Calculated properties

When AsGa3P2 (space group P3m1) is calculated with PBEsol, the conventional cell volume is 125.5 Å³ and the number of formula units Z is 1.
When KBaSrYTi4O12 (space group Pmm2) is calculated with HSE06, the conventional cell volume (20 atoms) is 257.4 Å³.
When YMgAl4 (space group F-43m) is calculated with PBEsol, the conventional cell volume is 463.2 Å³ and the number of formula units Z is 4.
When Cs3Y2PaSe6 (space group C2/m) is calculated with r2SCAN+rVV10, the conventional cell volume is 772.6 Å³ and the number of atoms in the cell is 24.